At the r2SCAN+rVV10 level, Mn(NH3)2I2 (Pbam) shows a calculated E_g^dir of 2.89 eV.
At the r²SCAN level, LiCu3Ti2O6 (C2/m) shows a calculated E_g^dir of 1.42 eV.
According to r²SCAN, lithium telluride (Pn-3m) has a calculated E_g^dir of 3.13 eV.
According to HSE06, thallium bismuth sulfide (R3m) has a calculated E_g^dir of 1.01 eV. Measurements on TlBiS2 (R-3m) find a band gap of 0.4 eV.